Q: What does r2SCAN give for ZnAgSr₂ (P4/mmm, No. 123)?
A: The g(EF) is 0.81 per eV per atom.

Task: estimate the r2SCAN0 result for AlIn₂YN₄ (P4/mmm, No. 123).
Answer: theoretical energy gap 2.11 eV